Calculated properties

| formula | symmetry | method | remark | result |
|---|---|---|---|---|
| TiNbAl | P63/mmc | DFT-HSE06 | - | unit cell volume 99.19 Å³; number of formula units Z 2; volume per atom 16.53 Å³ |
| rhombohedral Al2 Bi1 La1 O6 | R3, no. 146 | DFT-r2SCAN | - | unit cell volume (hexagonal axes, 30 atoms) 328.5 Å³ |
| trigonal ordered AlP0.25Sb0.75 | P3m1, no. 156 | PET-OMat-S (machine-learned potential) | - | unit cell volume (8 atoms) 221.8 Å³ |
| trigonal Li1 Na1 O1 S1 | P3m1, no. 156 | revTPSS | - | unit cell volume (Z = 2) 133.8 Å³ |
| La8P3OTe4 | R-3m | r2SCAN+rVV10 | - | unit cell volume (hexagonal axes) 1393 Å³; number of formula units Z 3 |
| tetragonal Cu1 Ni1 Pt2 Ti2 Zn2 | P-4m2, no. 115 | DFT-r2SCAN | - | unit cell volume (Z = 1) 111.3 Å³; volume per atom 13.92 Å³ |
| tetragonal Ca7 Fe2 O10 | I4/mmm, no. 139 | r2SCAN+U | - | unit cell volume 513.4 Å³; number of atoms in the cell 38 |
| orthorhombic Ge1 Hf1 Si1 W1 | Pmmm, no. 47 | WC | - | unit cell volume (4 atoms) 64.92 Å³ |
| monoclinic Ca1 N4 Si2 Sr1 | P2_1, no. 4 | DFT-r2SCAN | - | unit cell volume 200.8 Å³; number of atoms in the cell 16 |
| tetragonal Np2 O2 Sn1 | I4/mmm, no. 139 | DFT-PBE | - | unit cell volume 193.9 Å³; number of formula units Z 2; volume per atom 19.39 Å³ |
| tetragonal Eu1 Ir2 Si2 | I4/mmm, no. 139 | LAK | - | unit cell volume 173.2 Å³; number of formula units Z 2 |
| stannite CCdTS | - | PET-OMAD-S (machine-learned potential) | - | unit cell volume (Z = 2) 331.0 Å³; volume per atom 20.69 Å³ |
| zircon-type ScPO4 | I41/amd | PET-OMAD-S (machine-learned potential) | - | unit cell volume (Z = 4) 251.2 Å³ |
| rhombohedral K3 Mo4 O12 | R-3, no. 148 | DFT-HSE06 | - | unit cell volume (hexagonal axes, Z = 6) 2172 Å³ |
| trigonal Mo1 Si2 Ti3 | P-3m1, no. 164 | DFT-PBEsol | - | unit cell volume (Z = 1) 86.89 Å³; volume per atom 14.48 Å³ |
| cubic Bi1 Fe3 Li2 O8 | P4_332, no. 212 | r2SCAN+U | - | unit cell volume 637.8 Å³; number of atoms in the cell 56 |
| BiNi2O6 | P-31m | r2SCANh | - | unit cell volume (9 atoms) 93.60 Å³ |
| tetragonal B1 Ba1 N1 Ni1 | P4/nmm, no. 129 | DFT-PBE | - | unit cell volume 121.4 Å³; number of formula units Z 2; volume per atom 15.18 Å³ |
| tetragonal Ag1 B1 O4 Zn2 | I-42m, no. 121 | DFT-r2SCAN | - | unit cell volume 166.1 Å³; number of formula units Z 2 |
| orthorhombic Cu1 W1 | Pmmn, no. 59 | DFT-PBEsol | - | unit cell volume 55.18 Å³; number of atoms in the cell 4 |
| hexagonal Mo3 Ru4 V1 | P-6m2, no. 187 | DFT-HSE06 | doubtful | unit cell volume 112.5 Å³; number of formula units Z 1 |
| monoclinic Cd1 H3 I3 S1 | Pm, no. 6 | r2SCAN+rVV10 | - | unit cell volume (Z = 1) 228.5 Å³ |
| Cu | Fm-3m | GFN1-xTB (tight binding) | - | unit cell volume 55.92 Å³; number of atoms in the cell 4; volume per atom 13.98 Å³ |
| tetragonal As2 Li2 Mg3 S1 | P4/mmm, no. 123 | PET-OMAD-S (machine-learned potential) | - | unit cell volume (8 atoms) 141.7 Å³; volume per atom 17.71 Å³ |
| Ti4WPd3 | P4/mmm | PET-MAD-S 1.6 (machine-learned potential) | - | unit cell volume (8 atoms) 125.7 Å³; volume per atom 15.72 Å³ |
| orthorhombic indium molybdate | - | PBE0 | - | unit cell volume 1279 Å³; number of formula units Z 4; volume per atom 18.81 Å³ |
| cubic lanthanum hexaboride (LaB6) | Pm-3m, no. 221 | DFT-PBE | - | unit cell volume 71.75 Å³; number of formula units Z 1 |
| tetragonal Cl2 Rb1 | I4/mmm, no. 139 | r2SCAN+D3(BJ)-ATM+SOC | - | unit cell volume 407.8 Å³; number of formula units Z 4 |
| tetragonal Ba2 Cu1 N3 Zr1 | P4/nmm, no. 129 | DFT-r2SCAN | - | unit cell volume 268.5 Å³; number of atoms in the cell 14; volume per atom 19.18 Å³ |
| tetragonal Al3 La4 O10 | I4/mmm, no. 139 | r2SCAN+rVV10 | - | unit cell volume (Z = 2) 393.0 Å³ |
| triclinic Na2 Ni3 O7 | P-1, no. 2 | r2SCAN+U | - | unit cell volume (24 atoms) 257.3 Å³ |
| trigonal Ag1 O6 V1 W1 | P-31c, no. 163 | DFT-r2SCAN | - | unit cell volume (Z = 2) 218.0 Å³ |